Computed values

Within r2SCAN, the (H_i + Al_Si) complex in alpha-quartz O2Si [No. 154] is found to have a (1+/0) donor level above the valence band of -0.14 eV.

Within r2SCAN, AgGaO8S2 [No. 12] is found to have an energy above hull (E_hull) of 0.0 meV per atom, an energy of cohesion of 4.29 eV per atom and a D_calc of 4.15 g/cm³.

Within r2SCAN, a (110) slab of Cu3NbO4 [No. 121] (remark: perhaps lowered by a distortion) is found to have a surface energy γ of 0.52 J/m^2.

BaSrMgP2 [Cmc21] was studied in r2SCAN (remark: signs depend on the cell's orientation), where its second-order non-linear optical coefficient d33 equals -27.1 pm/V, its second-order non-linear optical coefficient d31 equals 3.89 pm/V and its second-order non-linear optical coefficient d32 equals 3.27 pm/V.

Within r2SCAN, Sc3MgIn4 [I4/mmm] is found to have an E_f of -0.47 eV per atom.

Li2O2 [P-62m] was studied in r2SCAN, where its conduction-band Fröhlich electron–phonon coupling constant equals 4.43, its conduction-band polaron binding energy equals 369 meV, its hole Fröhlich coupling constant equals 4.70, its polaron binding energy for holes equals 382 meV and its effective LO phonon energy ħω_LO equals 75 meV.

Within r2SCAN, Al4Ir5Ta [No. 123] is found to have a second-order elastic constant C11 of 477 GPa, a second-order elastic constant C12 of 145 GPa, a second-order elastic constant C13 of 175 GPa, a second-order elastic constant C33 of 427 GPa, a second-order elastic constant C44 of 155 GPa and a second-order elastic constant C66 of 136 GPa.

Nd on Sc's site in double perovskite Ba2ScTaO6 [Fm-3m] (in the growth that favours it most) was studied in r2SCAN with HSE06 band edges, where its ΔEf(q = 0) with the Fermi energy at the VBM equals 0.93 eV.

Cd2SeTe [No. 156] was studied in r2SCAN+rVV10, where its K0 equals 47 GPa.

Ga2LaMg2 [No. 139] was studied in r2SCAN, where its cell volume per atom equals 22.9 A^3/atom.

Within r2SCAN+rVV10, AsPtS4 [No. 12] is found to have an exfoliation energy per unit area of 20.2 meV/Å², an E_exf of 70 meV per atom, an exfoliation energy E_exf referenced to a more stable stacking sequence of 20.6 meV/Å², a single-layer electronic density of states at the Fermi energy of 0.51 per eV per atom and a work function W of the 2D sheet of 5.36 eV.

Within r2SCAN, Zr4Mn3Fe3Ni2 [P63/mmc] is found to have a mean formation energy of a set of vacancies of 2.22 eV.